First-principles data

When TmMn6Ge6 [P6/mmm] is calculated with r2SCAN, the (ρλ)_max (worst transport axis) is 94.0 ×10⁻¹⁶ Ω m².
We ran r2SCAN on Li$_2$ZnGeO$_4$ (lithium zinc germanate) [Pc] (at 300 K) and found that its percentage ratio of third-order to harmonic forces under classical thermal sampling is 18, its percentage of the inverse lifetime of heat-carrying phonons due to four-phonon collisions is 4 and its 100 × κ$_C$/(κ$_P$ + κ$_C$) is 2.
We ran optB88-vdW on Ti$_2$RuMoN$_4$ [P$\bar{6}$m2] (on the lattice of Ti2NbMoN4) and found that its DOS near E$_F$ (about ±0.2 eV) is 0.587 states/eV per atom.
When RuGa$_2$ [Fddd] (+0.75% biaxial strain in the (001) plane) is calculated with MACE-MPA-0 (machine-learned potential), the energy relative to the unstrained structure is 1.217 meV atom⁻¹ and the ⟨σ$_∥$⟩ (tension positive) is 1.778 GPa.
When AuGeAs [C2] is calculated with r2SCAN, the mean static relative permittivity ε$_s$ is 27.1, the average polar optical phonon (POP) energy is 15 meV and the ⟨ħω_ph⟩ is 20 meV.
We ran r2SCAN on orthorhombic La3GaOS5 [Pnma] and found that its vibrational contribution to the free energy at 50 K is 37 meV atom⁻¹, its vibrational contribution to the free energy at 100 K is 33 meV atom⁻¹, its vibrational contribution to the free energy at 200 K is 17 meV atom⁻¹, its vibrational contribution to the free energy at 298 K is -10 meV atom⁻¹, its vibrational contribution to the free energy at 600 K is -135 meV atom⁻¹ and its vibrational contribution to the free energy at 1000 K is -359 meV atom⁻¹.
We ran r2SCAN+rVV10 on amorphous As23Se61Te16 (remark: a learned potential made the glass) and found that its harmonic specific heat at 100 K is 0.214 J/(g K), its harmonic specific heat at 150 K is 0.249 J/(g K), its harmonic specific heat at 200 K is 0.265 J/(g K), its harmonic specific heat at 250 K is 0.273 J/(g K), its harmonic specific heat at 300 K is 0.278 J/(g K) and its harmonic specific heat at 400 K is 0.284 J/(g K).
We ran r2SCAN on the (001) surface plane of Sr$_3$Zn$_3$Al [C2/m] (outermost layer SrZn, subsurface SrZn, SrZn and Sr) and found that its work function is 2.69 eV.